With r2SCAN+rVV10, we obtain for NbTl3Se4 (space group I-43m) a binding energy of a hydrogen-like donor of 72.2 meV, an orbital radius of a hydrogen-like donor of 5.9 Å and a static permittivity that screens a point charge of 18.6.

With r2SCAN+rVV10, we obtain for Cd3TeSe2 (space group Fdd2) a binding energy of a hydrogen-like donor of 12.0 meV, an orbital radius of a hydrogen-like donor of 58.2 Å and a static permittivity that screens a point charge of 10.3.